K₂BaCu₂O₃ (Amm2), temperature: 300
functional: DFT-HSE06
HSE06 lattice thermal conductivity κ_lat in the c direction at 300 K from the phonon Boltzmann equation: 1.22 W/m·K